Computed values

| Crystal | Space group | Method | Result |
|---|---|---|---|
| MgCdSn2As4 | I-4 | r2SCAN+rVV10 shifted to the HSE06 gap | no(589 nm) 4.11; refractive index along the c axis at 589 nm 4.30 |
| tetragonal Rb3MnH5 | I4/mcm, no. 140 | r2SCAN shifted to the HSE06 gap | no(589 nm) 1.70; refractive index along the c axis at 589 nm 1.71 |
| tetragonal AlTaO4 | I41/a, no. 88 | r2SCAN shifted to the HSE06 gap | no(589 nm) 2.14; refractive index along the c axis at 589 nm 2.10 |
| triclinic Na2Cu2Si4O11 | P-1, no. 2 | r2SCAN shifted to the HSE06 gap | n(589 nm) at 41° from c 1.50; 589 nm refractive index along an indicatrix axis inclined at 32° to a 1.58; real part of the refractive index at 589 nm with the electric field 19° off the b axis 1.58 |
| monoclinic Ba6Rh2PBr3 | C2/m, no. 12 | r2SCAN+rVV10 shifted to the HSE06 gap | n(589 nm) at 7° from c 3.24; real part of the refractive index for E ∥ b at 589 nm 3.32; RI at 589 nm (almost normal to the bc plane) 3.32 |
| Mg2VN3 | Cmc21 | r2SCAN shifted to the HSE06 gap | real part of the refractive index for E ∥ a at 589 nm 2.60; real part of the refractive index for E ∥ b at 589 nm 2.47; refractive index along the c axis at 589 nm 2.49 |
| monoclinic Rb2HgAuI6 | C2/m, no. 12 | r2SCAN+rVV10 shifted to the HSE06 gap | real part of the refractive index for E ∥ b at 589 nm 2.41; n(589 nm) at 58° from c 2.53; 589 nm refractive index along an indicatrix axis inclined at 29° to a 3.12 |
| C18H6S3 | P21 | r2SCAN+rVV10 shifted to the HSE06 gap | real part of the refractive index for E ∥ b at 589 nm 1.78; n(589 nm) at 11° from c 2.58; 589 nm refractive index along an indicatrix axis inclined at 18° to a 2.60 |
| Fr2PbI2Cl2 | I4/mmm | r2SCAN shifted to the HSE06 gap+SOC | no(589 nm) 2.12; refractive index along the c axis at 589 nm 2.26 |
| orthorhombic Bi2WO6 | Pca21, no. 29 | r2SCAN shifted to the HSE06 gap | real part of the refractive index for E ∥ a at 589 nm 2.43; real part of the refractive index for E ∥ b at 589 nm 2.45; refractive index along the c axis at 589 nm 2.39 |
| orthorhombic Sr2InGaS5 | Cmc21, no. 36 | r2SCAN shifted to the HSE06 gap | real part of the refractive index for E ∥ a at 589 nm 2.47; real part of the refractive index for E ∥ b at 589 nm 2.39; refractive index along the c axis at 589 nm 2.44 |
| tetragonal CsNa2CuS2 | I4/mmm, no. 139 | r2SCAN+rVV10 shifted to the HSE06 gap | no(589 nm) 1.91; refractive index along the c axis at 589 nm 2.06 |
| rhombohedral RbNi(SeO4)2 | R-3, no. 148 | r2SCAN+U shifted to the HSE06 gap | no(589 nm) 2.10; refractive index along the c axis at 589 nm 2.09 |
| orthorhombic CsTl4Cl5 | Immm, no. 71 | r2SCAN+rVV10 shifted to the HSE06 gap | real part of the refractive index for E ∥ a at 589 nm 2.05; real part of the refractive index for E ∥ b at 589 nm 2.04; refractive index along the c axis at 589 nm 2.04 |
| Ra2H2S | P-3m1 | r2SCAN+rVV10 shifted to the HSE06 gap | no(589 nm) 2.02; refractive index along the c axis at 589 nm 2.04 |
| monoclinic K2RuBr4Cl2 | C2/m, no. 12 | r2SCAN+rVV10 shifted to the HSE06 gap | n(589 nm) at 16° from c 2.22; real part of the refractive index for E ∥ b at 589 nm 2.26; 589 nm refractive index along an indicatrix axis inclined at 23° to a 2.36 |
| monoclinic Fe2Nb2O7 | C2/m, no. 12 | r2SCAN+U shifted to the HSE06 gap | 589 nm refractive index along an indicatrix axis inclined at 9° to a 2.08; refractive index at 589 nm nearly normal to the ab plane 2.16; real part of the refractive index for E ∥ b at 589 nm 2.18 |
| triclinic CrB6H16 | P-1, no. 2 | r2SCAN+rVV10 shifted to the HSE06 gap | real part of the refractive index at 589 nm with the electric field 28° off the b axis 1.69; 589 nm refractive index along an indicatrix axis inclined at 25° to a 1.74; n(589 nm) at 26° from c 1.77 |
| monoclinic PbCdCl4 | C2/m, no. 12 | r2SCAN+rVV10 shifted to the HSE06 gap | RI at 589 nm (almost normal to the bc plane) 1.95; real part of the refractive index for E ∥ b at 589 nm 2.03; n(589 nm) at 7° from c 2.07 |
| triclinic C4H3Br3N2 | P-1, no. 2 | r2SCAN+rVV10 shifted to the HSE06 gap | 589 nm refractive index along an indicatrix axis inclined at 13° to a 1.75; real part of the refractive index at 589 nm with the electric field 11° off the b axis 1.77; n(589 nm) at 26° from c 1.97 |
| orthorhombic SnReO4Cl | Pmn21, no. 31 | r2SCAN+rVV10 shifted to the HSE06 gap | real part of the refractive index for E ∥ a at 589 nm 2.34; real part of the refractive index for E ∥ b at 589 nm 2.33; refractive index along the c axis at 589 nm 2.22 |
| TlInSiF6 | P3m1 | r2SCAN shifted to the HSE06 gap+SOC | no(589 nm) 1.79; refractive index along the c axis at 589 nm 1.77 |
| triclinic C9H17NO2 | P-1, no. 2 | r2SCAN+rVV10 shifted to the HSE06 gap | real part of the refractive index at 589 nm with the electric field 53° off the b axis 1.60; n(589 nm) at 40° from c 1.63; 589 nm refractive index along an indicatrix axis inclined at 47° to a 1.67 |
| PbInClF2 | P21/m | r2SCAN+rVV10 shifted to the HSE06 gap | n(589 nm) at 33° from c 2.10; 589 nm refractive index along an indicatrix axis inclined at 48° to a 2.14; real part of the refractive index for E ∥ b at 589 nm 2.16 |
| GdCdTiSbO7 | Imma | r2SCAN shifted to the HSE06 gap | real part of the refractive index for E ∥ a at 589 nm 2.15; real part of the refractive index for E ∥ b at 589 nm 2.12; refractive index along the c axis at 589 nm 2.11 |
| tetragonal Na2HgSnSe4 | I-4, no. 82 | r2SCAN+rVV10 shifted to the HSE06 gap | no(589 nm) 2.68; refractive index along the c axis at 589 nm 2.69 |
| monoclinic Rb3Ca2UO6 | C2/m, no. 12 | r2SCAN+U shifted to the HSE06 gap | RI (λ = 589 nm, ⊥ ab plane) 1.82; real part of the refractive index for E ∥ b at 589 nm 1.87; real part of the refractive index for E ∥ a at 589 nm 1.87 |
| tetragonal LaCuTa2O7Br | P4/mmm, no. 123 | r2SCAN shifted to the HSE06 gap | no(589 nm) 2.60; refractive index along the c axis at 589 nm 2.20 |
| MgNiI4 | P2/m | r2SCAN+U+rVV10 shifted to the HSE06 gap | n(589 nm) at 7° from c 2.25; real part of the refractive index for E ∥ b at 589 nm 2.35; RI at 589 nm (almost normal to the bc plane) 2.36 |
| monoclinic NdCuMgSe3 | P21/m, no. 11 | r2SCAN shifted to the HSE06 gap | 589 nm refractive index along an indicatrix axis inclined at 26° to a 2.88; real part of the refractive index for E ∥ b at 589 nm 3.04; n(589 nm) at 13° from c 3.09 |
| triclinic Mn2SnV3(PO4)6 | P1, no. 1 | r2SCAN+U shifted to the HSE06 gap | n(589 nm) at 46° from c 1.49; n(589 nm) at 44° from c 1.64; real part of the refractive index at 589 nm with the electric field 33° off the b axis 1.82 |
| trigonal TlGeVI6 | P312, no. 149 | r2SCAN+U+rVV10 shifted to the HSE06 gap | no(589 nm) 2.55; refractive index along the c axis at 589 nm 2.57 |